gallium tribromide [P6_3/mmc] by r2SCAN+D4 → calculated energy gap 1.61 eV